First-principles data

Mg$_{2}$AgZn$_{2}$Hg [C2/m]
functional: PET-MAD-S 1.6 (machine-learned potential)
shear modulus (VRH average): 28.26 GPa
modulus of elasticity (Hill average): 74.92 GPa
largest normal-mode wavenumber at the simulation cell's Brillouin-zone center: 251.8 1/cm
ν$_{VRH}$: 0.325
longitudinal sound speed in the polycrystalline material: 3.819 km/s
isotropic aggregate V$_{S}$: 1.943 km/s

Li2Ga2SiS6 [Cc], on the lattice of Li2In2SiS6
functional: r²SCAN
shear modulus (VRH average): 20.07 GPa
modulus of elasticity (Hill average): 47.30 GPa
ν$_{VRH}$: 0.178
longitudinal sound speed in the polycrystalline material: 4.506 km/s
isotropic aggregate V$_{S}$: 2.819 km/s